Sc₂InN₃ (scandium indium nitride) (C2/m, no. 12); HSE; calculated lowest direct band-gap energy E_dir 2.117 eV